Within r2SCAN+rVV10, monoclinic C₁₀H₁₀N₂S₆Zn (#15) is found to have a carbon 2p occupation number per atom of 2.9, a C 2p-band center vs. VBM (occupied states) of -5.65 eV, a sulfur 3p occupation number per atom of 4.1 and a S 3p-band center vs. VBM (occupied states) of -2.69 eV.
tetragonal AsBaFe₂P (#107) was studied in r2SCAN, where its arsenic 4p occupation number per atom equals 4.4, its occupied As 4p band centre relative to EF equals -3.31 eV, its phosphorus 3p occupation number per atom equals 4.3 and its occupied P 3p band centre relative to EF equals -3.58 eV.
hexagonal gadolinium manganese gallium sulfide (Gd₃MnGaS₇) (#173) was studied in r2SCAN, where its gadolinium 5d occupation number per atom equals 1.8, its gadolinium 4f occupation number per atom equals 7.1, its Gd 4f-band center vs. VBM (occupied states) equals -5.02 eV, its manganese 3d occupation number per atom equals 5.3, its Mn 3d-band center vs. VBM (occupied states) equals -2.67 eV and its gallium 4s occupation number per atom equals 0.9.
Within r2SCAN, tetragonal Ta-Cr-Pt compound TaCr₃Pt₁₂ (#123) is found to have a tantalum 5d occupation number per atom of 3.8, an occupied Ta 5d band centre relative to EF of -4.21 eV, a chromium 3d occupation number per atom of 4.9, an occupied Cr 3d band centre relative to EF of -2.03 eV, a platinum 5d occupation number per atom of 8.9 and an occupied Pt 5d band centre relative to EF of -3.74 eV.